| Compound | Symmetry | Theory | Result |
|---|---|---|---|
| KSc(SeO<sub>3</sub>)<sub>2</sub> | P6<sub>3</sub>mc | DFT-r2SCAN | energy above hull 0.0 meV/atom; cohesive energy 4.59 eV/atom; density 3.53 g/cm³ |
| Ta2CrCo3 | R-3m | DFT-r2SCAN | mean Bader charge (Ta) 0.86 e; mean Bader charge (Cr) 0.20 e; mean Bader charge (Co) -0.64 e |